monoclinic Cu3Te2S2 [#12] by r²SCAN => D(EF) with spin-orbit interaction 0.50 per eV per atom
WCrFeAl [F-43m] by r²SCAN => imaginary part of the dielectric constant due to interband transitions at 3 eV 30, imaginary part of the dielectric constant due to interband transitions at 5 eV 9.6
orthorhombic Zr3TaTc4C4 [#28], (0 1 0) surface plane by r²SCAN => γ_surf 1.88 J m-2
monoclinic CdAu2SnO4 [#10], temperature: 300 by Boltzmann equation in PET-MAD, on a structure that the potential relaxed and DFT didn't => κC/(κP + κC) at room temperature (phonon BTE, ML potential) 1.26 %, τ_4ph⁻¹/τ_tot⁻¹ for heat-carrying phonons at room temperature (machine-learned potential, Boltzmann equation) 12.6 %, phonon mean free path at 50% cumulative lattice thermal conductivity at room temperature (BTE, machine-learning potential) 55.8 nm, a-axis lattice thermal conductivity at room temperature (BTE, machine-learned potential) 6.93 W/m·K, κph,b (300 K, MLIP + BTE) 8.75 W/m·K, c-axis κ_lat at room temperature from Boltzmann transport with a machine-learned force field 15.74 W/m·K
monoclinic Sr3La2N4 [#12] by r²SCAN => elastic modulus c46 9.2 GPa
Rb2Li3AlO4 [Ibam] by r²SCAN => occupation n_4p per Rb atom 5.9, centroid of the occupied Rb 4p PDOS (E_VBM = 0) -10.03 eV, occupation n_3p per Al atom 0.8, centroid of the occupied Al 3p PDOS (E_VBM = 0) -2.36 eV, occupation n_2p per O atom 5.4, centroid of the occupied O 2p PDOS (E_VBM = 0) -1.36 eV
tetragonal CaPtGeSi2 [#107] by r²SCAN => imaginary part of the dielectric constant due to interband transitions at 3 eV 17, imaginary part of the dielectric constant due to interband transitions at 5 eV 7.7
monoclinic CuNiF4 [#14] by r2SCAN+U => average Bader charge of Cu 1.46 e, average Bader charge of Ni 1.52 e, average Bader charge of F -0.74 e